Simulation summary

Crystal, Space group, System, Theory, Remark, Result, lab value
Ba2InMoO6, R-3m, -, r2SCAN+U, -, magnetic moment 0.10 μB per atom, -
monoclinic AmAl2Cl8, "P2/c, monoclinic", -, r2SCAN+rVV10 shifted to the HSE06 gap, -, "principal refractive index at 589 nm (3° from a) 1.73; n (λ = 589 nm, E nearly ⊥ ab) 1.76; refractive index nb at 589 nm 1.76", -
orthorhombic WZrGe(001) slab, "Pnma, orthorhombic", 12.4 Å thick film, vdW-DF3-opt1, doubtful: it includes the strain energy of another functional's geometry, surface energy per unit area 2.45 J/m², -
hexagonal Ru7Ni, "P-6m2, hexagonal", (10-10) in-plane biaxial strain of -1.5%, DFT (LDA), -, calculated energy band gap 0.00 eV, -
rhombohedral AlScLa2O6, "R-3, rhombohedral", -, hybrid DFT (HSE06), -, calculated energy band gap 6.19 eV, -
C12H12Br2CdN4O6, Fdd2, -, r2SCAN+rVV10, -, C11 16.6 GPa; C12 14.9 GPa; C13 10.2 GPa; C22 33.9 GPa; C23 8.9 GPa; C33 20.6 GPa, -
BiCuS2(001)/Cu2ZnGeTe4(100) heterojunction, -, -, r2SCAN+rVV10 with HSE06 band edges, -, valence-band edge of the film above that of the substrate -1.07 eV; conduction-band edge of the film above that of the substrate -0.259 eV, -
monoclinic InCuSeS, "Cc, monoclinic", "S on the Se site (S_{Se}), growth conditions giving the lowest defect formation energy", r2SCAN with HSE06 band edges, -, formation energy in the 0 charge state with the Fermi level at the valence band maximum 0.05 eV, -
rhombohedral Sc8Si3Te4S, "R-3m, rhombohedral", -, DFT (r2SCAN), -, L* value 68; CIELAB a* 6; CIELAB yellow-blue coordinate b* 1; colour coordinate C* (CIELAB) 6, -
orthorhombic Ni2Bi2S5, "Cmc2_1, orthorhombic", -, r2SCAN+rVV10, -, mass per unit volume 6.50 g/cc; signed distance to the hull of all other phases (positive above) 68 meV/atom; cohesive energy Ec 3.78 eV per atom, -
calcite (calcium carbonate), -, -, hybrid DFT (HSE06), -, calculated energy band gap 7.16 eV, -
triclinic Zn4Si3GeN8, "P1, triclinic", pressurized to 1.5 GPa, hybrid DFT (HSE06), -, calculated energy band gap 4.62 eV, -
LiPb2GaBr6, R3, -, r2SCAN+rVV10, -, EFG Vzz (Li) 0.00 ×10²¹ V/m²; EFG Vzz (Ga) 0.26 ×10²¹ V/m²; EFG asymmetry parameter η at the Ga site 0.00; Ga NQCC (absolute value) 1.09 MHz; highest Ga NQR frequency 0.546 MHz, -
luzonite-type In0.25Ga0.75P(210) slab, -, "outermost layer P, subsurface 2 Ga, from the bulk band edges", hybrid DFT (HSE06), -, conduction band minimum below the vacuum level 3.34 eV, -
orthorhombic Ga2Rh3La2, "Cmcm, orthorhombic", -, DFT (r2SCAN), -, volume per atom 20.2 Å3/atom, -
cubic SnTl2Br6, "Fm-3m, cubic", -, hybrid DFT (HSE06), -, calculated energy band gap 2.14 eV, -
rhombohedral MgBa2C6O6N6, "R-3, rhombohedral", -, GW (G0W0@r2SCAN), -, calculated direct band gap 6.83 eV; quasiparticle renormalization factor Z at the VBM 0.79; Z(CBM) 0.82; calculated band gap with SOC 6.83 eV; calculated SOC-corrected minimum direct gap 6.83 eV, -
rock-salt lead(II) selenide, -, -, hybrid DFT (HSE06), -, calculated energy band gap 0.72 eV, band gap = 0.27 eV (halite)
WNi6Rh, I4/mmm, -, DFT (r2SCAN), -, L* value 84; CIELAB a* 1; CIELAB yellow-blue coordinate b* 1; colour coordinate C* (CIELAB) 1, -
monoclinic Co3NiAgO8, "C2/m, monoclinic", -, r2SCAN+U, -, mean Ag Bader volume 18.3 Å3; mean Ni Bader volume 7.5 Å3; mean Co Bader volume 6.8 Å3; mean O Bader volume 12.5 Å3, -
monoclinic Al5InAs5Sb, "Cm, monoclinic", "neutral H interstitial (H_{i}), 36-atom host supercell, chemical potentials taken from the elemental phases", hybrid DFT (HSE06), doubtful: it includes the strain energy of another functional's geometry, ΔEf 1.73 eV, -
orthorhombic NbRbB2O6, "Pmn2_1, orthorhombic", -, DFT (r2SCAN), -, C11 142 GPa; C12 24.5 GPa; C13 23.7 GPa; C22 100 GPa; C23 27.3 GPa; C33 65.9 GPa, -
TiO2(112) (I4_1/amd)/ZnO(11-20) interface, -, -, r2SCAN+rVV10, -, work of separation (WoS) 1.63 J/m²; minimum interfacial distance 1.91 Å; interfacial dipole 1.20 eV, -
orthorhombic CoBaSi2(100) slab, "Pmmn, orthorhombic", 7.7 Å thick film, vdW-DF3-opt1, doubtful: it includes the strain energy of another functional's geometry, surface energy per unit area 1.26 J/m², -
orthorhombic VSr3N3, "Cmcm, orthorhombic", 300 K, DFT (r2SCAN), -, phonon thermal conductivity along the a axis 3.8 W/(m·K); lattice contribution to the b-axis thermal conductivity 4.1 W/(m·K); LTC along the c-axis 4.5 W/(m·K), -
α-Al2O3, R-3c, C on Al's site next to Ge on Al's site, PBE0, C_Al–Ge_Al(-3) has rearranged away from the named sites; the host may rearrange around C_Al–Ge_Al(-3); C_Al–Ge_Al(-4) can rearrange into a lower defect; C_Al–Ge_Al(-4) has rearranged away from the named sites; the host may rearrange around C_Al–Ge_Al(-4); C_Al–Ge_Al(-4) may not be converged, transition level (3−/4−) above Ev 6.98 eV, -
monoclinic PaLiNaSe3, "P2_1/m, monoclinic", -, r2SCAN+rVV10, -, energy above the hull (EAH) 33 meV/atom; cohesive energy Ec 4.48 eV per atom; mass per unit volume 5.57 g/cc; formation energy per atom including spin-orbit coupling -1.524 eV per atom, -
trigonal W2InCsO8, "P-3m1, trigonal", (10-10) in-plane biaxial strain of -1%, DFT (r2SCAN), without LO-TO splitting, maximum zone-center phonon frequency (no LO-TO splitting) 1021 1/cm, -
tetragonal CrTlBrCl2, "P4/mmm, tetragonal", -, r2SCAN+U+rVV10, -, magnetic moment 0.80 μB per atom, -
orthorhombic BeSeO3·H2O, "P2_12_12_1, orthorhombic", -, DFT (r2SCAN), -, C11 32.2 GPa; C12 5.0 GPa; C13 27.9 GPa; C22 83.2 GPa; C23 9.8 GPa; C33 70.6 GPa, -
BaCo(PO4)2, R-3, at 600 K, r2SCAN+U, -, κL 3.0 W/(m·K); lattice thermal conductivity κ_pure of isotopically pure material 3.0 W/(m·K); κ_lat (grain size 100 nm) 2.6 W/(m·K); phonon thermal diffusivity 1.0 mm²/s; volumetric specific heat at constant volume 2.98 MJ/(m³ K); heat-capacity-weighted relative anharmonic linewidth (% of phonon frequency) 3.5, -
PdTe2, P-3m1, -, r2SCAN+D4, -, magnetic moment 0.00 μB per atom, -